Calculated properties

| Crystal | Space group | Theory | Result |
|---|---|---|---|
| BeZnCd4S6 | Cm | MS0 | unit cell volume (Z = 2) 533.8 Å³; volume per atom 22.24 Å³ |
| K4Pd2S3O3 | Cm | hybrid DFT (HSE06) | unit cell volume (24 atoms) 465.1 Å³; volume per atom 19.38 Å³ |
| BaAu2Sn2 | I4/mmm, no. 139 | DFT (PBEsol) | unit cell volume 257.4 Å³; number of formula units Z 2 |
| La6WO12 | R-3, no. 148 | DFT (r2SCAN) | unit cell volume (hexagonal axes) 913.8 Å³; number of atoms in the cell 57 |
| PbSiCSn | P3m1, no. 156 | rev-vdW-DF2 | unit cell volume 258.6 Å³; number of formula units Z 3 |
| Nb3Co2In3 | P-62m, no. 189 | DFT (r2SCAN) | unit cell volume (8 atoms) 138.1 Å³ |
| Ca2RuO4 | Cmce, no. 64 | DFT (r2SCAN) | unit cell volume 347.8 Å³; number of formula units Z 4; volume per atom 12.42 Å³ |
| LaMg2FeNi8 | R-3m, no. 166 | DFT (r2SCAN) | unit cell volume (hexagonal axes) 490.3 Å³; number of formula units Z 3 |
| Ge2Sb2Se5 | P-3m1, no. 164 | r2SCANh | unit cell volume (Z = 1) 229.2 Å³ |
| LuInAl2O6 | R3 | SevenNet-l3i5 (machine-learned potential) | unit cell volume (hexagonal axes, Z = 3) 313.7 Å³ |
| Ba3CrO5 | P4/mmm | DFT (r2SCAN) | unit cell volume (9 atoms) 146.1 Å³ |
| alpha-AlH3 | - | WC | unit cell volume (hexagonal axes, 24 atoms) 192.6 Å³ |
| InBi | P63/mmc, no. 194 | DFT (PBEsol) | unit cell volume 120.1 Å³; number of formula units Z 2 |
| Si5Ge3Sn2 | R3m | DFT (LDA) | unit cell volume (hexagonal axes, 30 atoms) 680.6 Å³ |
| Au2InGa2 | P63/mmc, no. 194 | DFT (r2SCAN) | unit cell volume 201.8 Å³; number of atoms in the cell 10 |
| CsBiS2 | R-3m, no. 166 | MACE-MPA-0 (machine-learned potential) | unit cell volume (hexagonal axes) 380.6 Å³; number of formula units Z 3 |
| Hf2SnTe3H6 | Cm, no. 8 | DFT (r2SCAN) | unit cell volume 357.0 Å³; number of atoms in the cell 24; volume per atom 14.88 Å³ |
| Mg3VO4 | Pm-3m, no. 221 | r2SCAN+U | unit cell volume 76.40 Å³; number of atoms in the cell 8; volume per atom 9.550 Å³ |
| Ta3Nb3W4Mo4 | Cmmm, no. 65 | DFT (PBEsol) | unit cell volume 456.0 Å³; number of formula units Z 2 |
| Pb2InTe2I | Immm, no. 71 | r2SCAN+rVV10 | unit cell volume (Z = 2) 430.6 Å³ |
| Ni8IrAl8Si2 | R3m, no. 160 | DFT (r2SCAN) | unit cell volume (hexagonal axes, 57 atoms) 697.1 Å³ |
| CoNi5 | P-62m, no. 189 | DFT (r2SCAN) | unit cell volume 63.20 Å³; number of formula units Z 1 |
| Mn2SnO6 | P-31m, no. 162 | DFT (r2SCAN) | unit cell volume 90.09 Å³; number of atoms in the cell 9 |
| Mn4O5 | P2/c, no. 13 | DFT (r2SCAN) | unit cell volume 203.9 Å³; number of formula units Z 2 |
| LiLuS2 | I41/amd, no. 141 | hybrid DFT (HSE06) | unit cell volume (Z = 4) 313.5 Å³ |
| Ag2ZrTeO6 | R3, no. 146 | hybrid DFT (HSE06) | unit cell volume (hexagonal axes) 426.1 Å³; number of formula units Z 3; volume per atom 14.20 Å³ |
| SrZnSnSe4 | Ama2, no. 40 | r2SCAN+rVV10 | unit cell volume 782.9 Å³; number of formula units Z 4 |
| CdZn3Mn4S8 | Cmm2 | DFT (r2SCAN) | unit cell volume 675.5 Å³; number of atoms in the cell 32 |
| Ni2Pt2GeSi3 | Pm | SevenNet-0 (machine-learned potential) | unit cell volume 113.0 Å³; number of formula units Z 1 |
| YSc2GaN4 | I4/mmm, no. 139 | DFT (PBEsol) | unit cell volume 186.8 Å³; number of formula units Z 2 |
| cubic V3Si | - | BLYP | unit cell volume (Z = 2) 107.8 Å³ |
| TiOSe | P213, no. 198 | r2SCAN+rVV10 | unit cell volume 169.6 Å³; number of formula units Z 4 |